DFT results

RbNa₂ (P3̄m1, trigonal) | TPSS (remark: doubtful: it includes the strain energy of another functional's geometry) | ΔE_mix vs. Im3̄m Rb and Im3̄m Na: 52.02 meV/atom